Simulation summary

At the r²SCAN+U shifted to the HSE06 gap level, Cd₂MnP₂O₈ (No. 2) shows an onset of direct absorption at 1 per μm of 5.02 eV, a computed onset above band gap of 1.68 eV, an onset of direct absorption at 10 per μm of 6.44 eV, a direct absorption at 589 nm of 0.00 per μm and an efficiency of an ideal solar cell 0.5 μm thick by direct absorption of 0.1 %. According to r²SCAN+rVV10 shifted to the HSE06 gap, diboron tetrachloride (B₂Cl₄) (No. 61) has an onset of direct absorption at 1 per μm of 4.12 eV, a computed onset above band gap of 0.12 eV, an onset of direct absorption at 10 per μm of 4.52 eV, a direct absorption at 589 nm of 0.00 per μm and an efficiency of an ideal solar cell 0.5 μm thick by direct absorption of 0.0 %.